* Ni<sub>7</sub>Ca<sub>3</sub>C<sub>2</sub> [R-3m, rhombohedral]: r²SCAN elastic constant (C11) 195 GPa, elastic constant (C12) 101 GPa, elastic constant (C13) 56.1 GPa, elastic constant (C33) 233 GPa, elastic constant (C44) 44.2 GPa, elastic constant (C14) 4.6 GPa
* Ca<sub>3</sub>AsP [C2/c, monoclinic]: r²SCAN+rVV10 mean Bader basin volume (Ca) 16.1 Å³, mean Bader basin volume (As) 49.5 Å³, mean Bader basin volume (P) 46.2 Å³
* KRhF6 [R-3], at 20 GPa: GGA-PBEsol lowest optical phonon at the zone centre (negative if imaginary) 195.3 cm⁻¹
* CrZnMg<sub>6</sub>O<sub>8</sub> [P4/mmm, tetragonal]: r²SCAN+U mean Bader charge (Mg) 1.75 e, mean Bader charge (Zn) 1.28 e, mean Bader charge (Cr) 1.41 e, mean Bader charge (O) -1.65 e
* Mg3Pt4In [I4/mmm]: r²SCAN colour CIELAB (L*) 79, colour CIELAB (a*) 4, colour CIELAB (b*) 0.00, colour CIELAB (C*) 4
* HgBi<sub>2</sub>O<sub>4</sub> [P2<sub>1</sub>/c, monoclinic]: r²SCAN+rVV10 formation energy -1.05 eV per atom
* Ni3Si [Pm-3m]: vdW-DF2 volume 11.6 Å³ per atom
* La<sub>2</sub>SiO<sub>4</sub>Se [Pbcm, orthorhombic], nitrogen-on-oxygen substitution (NO), site 8e at 0.45 0.23 0.62: HSE transition level above valence band (+1/-1) 0.62 eV, transition level below conduction band (+1/-1) 3.13 eV